Simulation summary

dinickel phosphide in Fm$\bar{3}$m, cubic
functional: PBEsol+DMFT
calculated energy band gap: 0.0 eV
measured: Ni2P (P-62m): band gap = 0 eV (metallic, no gap)

Y$_{0.5}$Al$_{1.5}$O$_{3}$ in R$\bar{3}$c, rhombohedral, configurationally random alloy
functional: HSE06
remark: The cell didn't keep the structure that is given, since its atoms moved up to 1.3 Å from their sites, so its values are those of a distorted form
calculated energy band gap: 6.1 eV

C$_{6}$H$_{8}$N$_{2}$O$_{2}$ in P2$_{1}$/c, monoclinic
functional: HSE06
calculated energy band gap: 3.1 eV

V0.875Ge0.125O2 in Pmma, random alloy
functional: HSE06
remark: The cell didn't keep the structure that is given, since the atoms of one kind of site moved 0.10 Å together, so its values are those of a distorted form
calculated energy band gap: 1.9 eV

MgCdZn$_{2}$Se$_{4}$ in I$\bar{4}$2m, tetragonal
functional: HSE06
calculated energy band gap: 2.4 eV

Ba$_{6}$RhS$_{2}$Cl$_{3}$ in C2/m, monoclinic
functional: HSE06
calculated energy band gap: 0.0 eV

Te$_{3}$Se$_{4}$ in C2/m, monoclinic, at a pressure of 1.5 GPa
functional: HSE06+D3(BJ)
remark: doubtful
calculated energy band gap: 0.2 eV

PrAgSn in P6$_{3}$mc, hexagonal
functional: r2SCAN
remark: 4f levels left out
calculated energy band gap: 0.0 eV